Crystal; Space group; Method; (ρλ)_ab [10⁻¹⁶ Ω m²]; c-axis resistivity–mean free path product [10⁻¹⁶ Ω m²]; VRH Poisson's ratio; Longitudinal wave velocity of the polycrystalline aggregate [km s⁻¹]; vt (polycrystal) [km s⁻¹]; Debye temperature from elastic wave velocities [K]
YHfGe; P4/nmm; PBEsol; 13.88; 41.16; 0.280; 4.278; 2.365; 279.5